Calculated properties

crystal & space group & theory & result \\
\hline
K2NpCl6 & C2/m & r²SCAN+U & cell volume V (Z = 2) 564.7 Å³ \\
RbLaSe$_{2}$ & R$\bar{3}$m & PBEsol+D3 & unit cell volume (hexagonal axes) 393.5 Å³; number of formula units Z 3 \\
Y$_{4}$AuCd & P4/mmm & MACE-MPA-0 (machine-learned potential) & cell volume V 168.2 Å³; number of formula units Z 1; volume per atom 28.03 Å³ \\
rutile ruthenium oxide & - & MACE-MPA-0 (machine-learned potential) & volume of the unit cell (6 atoms) 65.83 Å³ \\
Pt2PdIrSi4 & Pm & PBE & unit cell volume 120.7 Å³; number of formula units Z 1 \\
W$_{5}$Ge$_{3}$ & P4/nmm & r²SCAN & conventional cell volume (16 atoms) 245.4 Å³ \\
sodium yttrium tetrafluoride & P1 & PBE & volume of the conventional unit cell 226.1 Å³; number of atoms in the cell 18; volume per atom 12.56 Å³ \\
Ta2Ru2NiCo3 & C2/m & r²SCAN & volume of the unit cell (16 atoms) 204.6 Å³ \\
LiBaAgHfS4 & P-42c & PBEsol & unit cell volume 375.0 Å³; number of formula units Z 2 \\
Ba$_{2}$MgF$_{6}$ & I4/mmm & SevenNet-0 (machine-learned potential) & unit cell volume 279.3 Å³; number of formula units Z 2 \\
GeTaTe$_{6}$ & C2/m & r²SCAN+rVV10 & cell volume (32 atoms) 935.0 Å³ \\
gallium(III) antimonide & I$\bar{4}$m2 & r²SCAN & cell volume (4 atoms) 93.63 Å³; volume per atom 23.41 Å³ \\